Calculated properties

| compound | symmetry | functional | magnetic moment per formula unit [μB] |
|---|---|---|---|
| Ba2 Nb5 O9 | P4/mmm | r²SCAN | 0.00 |
| Ba3 Ca1 Mg1 | Pm-3m | r²SCAN | 0.37 |